DFT results

When a vacancy–H defect pair (Va_O–Hᵢ) in beta-Ga₂O₃ [C2/m, No. 12] is calculated with HSE06, the total magnetic moment in charge state +3 is 0 Bohr magnetons.

We ran HSE06 on a B–Sb defect pair (B_Si–Sb_Si) in zinc-blende SiGe (long-range-ordered alloy) and found that its total magnetic moment in charge state 0 is 0 Bohr magnetons.